{"formula": "orthorhombic ZnBiLiO4", "sg": "Imma", "xc": "r²SCAN", "quadrupole coupling size (Bi) [MHz]": 388, "highest NQR line (Bi) [MHz]": 62.2, "field gradient Vzz (Zn) [×10²¹ V/m²]": 3.90, "field gradient's asymmetry (Zn)": 0.16, "quadrupole coupling size (Zn) [MHz]": 11.5, "highest NQR line (Zn) [MHz]": 3.43}
{"formula": "trigonal Pt2CeBaAs2", "sg": "P-3m1", "xc": "r²SCAN", "quadrupole coupling size (As) [MHz]": 108, "highest NQR line (As) [MHz]": 54.1}